First-principles data

Calculations on NiMo intermetallic [Pm-3m] with DFT-PBE yield a volume of the conventional unit cell (2 atoms) of 26.83 Å³. Calculations on Y3Mn2Co13 intermetallic [Cmmm] with DFT-r2SCAN yield a volume of the conventional unit cell (36 atoms) of 513.4 Å³.